Computed values

[LDA] NbZr3O8 [#25]: volume of the unit cell = 127.5 Å³, number of formula units Z = 1
[r2SCAN+D3(BJ)-ATM] V2ScLuO8 [#119]: cell volume = 292.0 Å³, number of atoms in the cell = 24
[PET-OMAD-S (machine-learned potential)] In3Rh2La3 [#12]: cell volume (Z = 2) = 401.3 Å³, volume per atom = 25.08 Å³
[r2SCAN+rVV10] TlErP2Se6 [P21]: volume of the unit cell (20 atoms) = 512.6 Å³
[MACE-MPA-0 (machine-learned potential)] Ru6Ti2C [#225]: unit cell volume = 487.2 Å³, number of atoms in the cell = 36, volume per atom = 13.53 Å³
[r2SCAN+D3(BJ)-ATM+SOC] LuNaTe2 [#166]: cell volume V (hexagonal axes) = 359.8 Å³, number of atoms in the cell = 12
[r²SCAN] LiInC2N4 [#60]: unit cell volume = 379.2 Å³, number of atoms in the cell = 32, volume per atom = 11.85 Å³
[r2SCAN+U] CoSrF6 [#166]: unit-cell volume (hexagonal axes, Z = 3) = 291.6 Å³
[PET-OMAD-S (machine-learned potential)] In2AlTe2S2 [#8]: unit-cell volume = 345.9 Å³, number of atoms in the cell = 14, volume per atom = 24.71 Å³
[optB88-vdW] sulfur [#63]: volume of the conventional unit cell = 194.4 Å³, number of atoms in the cell = 8
[SevenNet-0 (machine-learned potential)] strontium hafnate [#99] (remark: doubtful): unit cell volume (5 atoms) = 71.02 Å³
[MACE-MPA-0 (machine-learned potential)] plutonium monoantimonide [#194]: cell volume = 126.8 Å³, number of formula units Z = 2
[GAM] AuBe5-type Ni5U: unit cell volume (24 atoms) = 315.9 Å³
[HSE06] A15 PdTi3: unit-cell volume (8 atoms) = 127.5 Å³, volume per atom = 15.94 Å³
[rSCAN] In3ScSi4O14 [#166]: cell volume V (hexagonal axes) = 622.5 Å³, number of formula units Z = 3, volume per atom = 9.432 Å³
[r2SCAN+rVV10] ordered Hg0.25Zn0.75Se [#215]: unit-cell volume = 191.5 Å³, number of atoms in the cell = 8
[PBEsol] GaZr3O [#63]: unit cell volume = 330.4 Å³, number of formula units Z = 4
[r²SCAN] CoFeSi2 [#8]: conventional cell volume = 84.64 Å³, number of atoms in the cell = 8, volume per atom = 10.58 Å³
[PET-MAD-S 1.6 (machine-learned potential)] Y2AlN3 [P-3m1]: unit-cell volume (Z = 1) = 75.09 Å³
[revPBE] monoclinic lithium metaborate: cell volume V = 165.8 Å³, number of atoms in the cell = 16
[GFN1-xTB (tight binding)] ordered Ga0.75Al0.25N [#160]: volume of the unit cell (hexagonal axes, 24 atoms) = 306.8 Å³
[r2SCAN+U+rVV10] C6H12N2NiO6 [P21]: volume of the unit cell (Z = 2) = 446.6 Å³, volume per atom = 8.270 Å³
[r2SCAN+rVV10] CuNiO2 [C2/m] (remark: doubtful): volume of the conventional unit cell (8 atoms) = 75.35 Å³
[PBE] ZnCoLa [#62]: unit cell volume = 232.2 Å³, number of atoms in the cell = 12